Computed values

We ran r²SCAN on Ca<sub>6</sub>Sn<sub>2</sub>NH (Fm-3m) and found that its volume of the conventional unit cell is 945.6 Å³ and its number of formula units Z is 4.